Computed values

Mn2CoPtNi2 (P4mm) was studied in GGA-PBEsol (remark: doubtful), where its magnetocrystalline anisotropy per atom (positive favours an easy axis over an easy plane) equals 0.126 meV/atom and its volumetric magnetocrystalline anisotropy K_mc (positive for easy axis, negative for easy plane) equals 1.704 MJ/m³.